Computed values

- Ba(O2)3 [C2/c]: DFT (r2SCAN) magnetization 0.41 T
- Cu3O2 [R-3m]: DFT (r2SCAN) bulk modulus K 56 GPa